DFT results

## Mo2Zn9Ga3 (space group No. 164)
DFT-r2SCAN results
V/N: 15.8 Å3/atom

## WPt5 (space group No. 189), pressure: 6 GPa
DFT-HSE06 results
theoretical band gap Eg: 0.00 eV

## TaVRuAl (space group No. 216)
DFT-r2SCAN results
V/N: 15.0 Å3/atom

## Mg4Cu2In3 (space group No. 12)
DFT-r2SCAN results
position of the reflectivity dip: 740 nm
R_min at the reflectivity dip: 70 %

## Y2Cu3ZnGa4 (space group No. 115)
DFT-r2SCAN results
imaginary dielectric function ε2 (interband only) at 0.5 eV: 45
imaginary dielectric function ε2 (interband only) at 0.75 eV: 36
imaginary dielectric function ε2 (interband only) at 1 eV: 25
imaginary dielectric function ε2 (interband only) at 1.25 eV: 21
imaginary dielectric function ε2 (interband only) at 1.5 eV: 18
imaginary dielectric function ε2 (interband only) at 2 eV: 8.3

## Pt3Te2 (space group No. 15)
DFT-r2SCAN results
(ρλ)_max (worst transport axis): 25.0 ×10⁻¹⁶ Ω m²

## TaAuZn4 (space group P6/mmm)
DFT-r2SCAN results
bulk resistivity at room temperature: 22.8 micro-ohm cm

## CaNb3O8 (space group Cm)
DFT-HSE06 results
theoretical band gap Eg: 0.60 eV

## chalcopyrite BeGeAs2, antimony-on-germanium substitution, under the most favorable growth conditions for the defect
r2SCAN with HSE06 band edges results
defect formation energy with EF halfway between the VBM and CBM: 0.94 eV

## FrTaN2 (space group No. 122)
DFT-r2SCAN results
V/N: 22.1 Å3/atom

## Ba3Hf2O5S2 (space group No. 139)
DFT-r2SCAN results
energy above the convex hull: 57 meV atom⁻¹
crystal binding energy relative to isolated atoms: 6.47 eV atom⁻¹
calculated density: 6.91 g/cm3
ΔEf with SOC: -3.223 eV atom⁻¹

## CrMoO4 (space group I41md)
r2SCAN+U results
E_f: -2.16 eV atom⁻¹

## IrNi3 (space group No. 221)
BLYP results
density of states within about 0.2 eV of the Fermi energy: 1.752 states/eV per atom

## Ti5Ga2C3 (space group No. 166)
r2SCAN+DMFT at 600 K with a fixed double counting, paramagnetic results
DMFT gap in the paramagnetic phase: 0.0 eV
DMFT mass renormalization: 1.11
instantaneous local moment (DFT+DMFT): 1.531 μ_B

## magnesium selenide (space group No. 87)
r2SCAN+rVV10 results
electron DOS effective mass: 0.27 m₀
effective density of states for electrons at T = 300 K: 3.5e+18 cm⁻³
gap to the next-higher conduction band: 1.66 eV
effective mass of a hole (m*h): 1.6 m₀
effective hole mass for density of states calculations: 2.4 m₀
effective density of states at the valence band edge at 300 K: 9.2e+19 cm⁻³

## V5Ru2 (space group C2/m), (100) surface, 13.9 Å film
PET-MAD-S 1.6 (machine-learned potential) results
surface formation energy: 3.32 J/m²

## BaSrCu2Se2F2 (space group No. 99), strontium monovacancy, under the most favorable growth conditions for the defect
r2SCAN with HSE06 band edges results
remark: further charges may be stable
defect formation energy with EF halfway between the VBM and CBM: 0.10 eV

## CaYAgSe3 (space group No. 11)
r2SCAN+rVV10 results
remark: without LO-TO splitting
highest phonon wavenumber at q = 0 (without LO–TO splitting): 214 cm^-1

## BaSrGeS4 (space group P21/m)
r2SCAN+rVV10 results
distance between the nearest germanium and sulfur atoms: 2.20 Å
distance between the nearest strontium and sulfur atoms: 3.00 Å
distance between the nearest barium and sulfur atoms: 3.17 Å

## Ra(OH)Br·2H2O (space group No. 129)
r2SCAN+rVV10 results
theoretical band gap Eg: 5.22 eV

## LiHfIrPb (space group No. 216)
PET-OMat-S (machine-learned potential) results
E_f: -0.46 eV atom⁻¹

## Mg4RhGa (space group No. 15)
DFT-r2SCAN results
free-carrier plasma frequency: 3.73 eV
rms band velocity at the Fermi level: 5.24 ×10⁵ m/s
ρ0 × λ: 20.2 ×10⁻¹⁶ Ω m²
min. plasma freq.: 3.21 eV
maximum plasma energy ħω_p: 4.05 eV
ρλ along the most favorable axis: 16.6 ×10⁻¹⁶ Ω m²

## ScMoAl (space group No. 74)
DFT-r2SCAN results
(ρλ)_max (worst transport axis): 15.0 ×10⁻¹⁶ Ω m²

## rhodium triarsenide(100) surface (space group No. 204), a half-occupied layer of As termination above As and Rh
DFT-r2SCAN results
workfunction: 5.13 eV

## Chevrel-phase DyMo6S8(01-12) surface, S termination above a half-occupied layer of S and Mo
DFT-r2SCAN results
surface formation energy: 0.74 J/m²

## Rh3PtCu4 (space group No. 10), pressure: 12 GPa
DFT-PBEsol results
V/N: 12.2 Å3/atom

## Hf27P16 (space group Immm)
DFT-r2SCAN results
⟨V_Bader⟩(Hf): 15.7 Å³
⟨V_Bader⟩(P): 20.8 Å³

## Cu2SiTe3 (space group No. 36)
DFT-PBEsol results
V/N: 25.4 Å3/atom

## BaAl4Se7 (space group No. 7), r2SCAN+rVV10 optimized structure
DD-r2SCANH with spin-orbit coupling results
theoretical minimum vertical gap between the valence and conduction bands: 3.95 eV

## CdNi(SO4)2 (space group No. 164)
r2SCAN+U results
V/N: 12.0 Å3/atom

## half-Heusler TiCoSb (space group F-43m), Se on Sb's site, in the growth that favours it most
r2SCAN with HSE06 band edges results
remark: further charges may be stable
formation energy at the VBM for charge state +1: -0.13 eV
formation energy at the VBM for charge state 0: 1.25 eV

## Cs2Li2CeS4 (space group No. 12)
r2SCAN+rVV10 results
energy above the convex hull: 0.0 meV atom⁻¹
crystal binding energy relative to isolated atoms: 4.14 eV atom⁻¹
calculated density: 3.88 g/cm3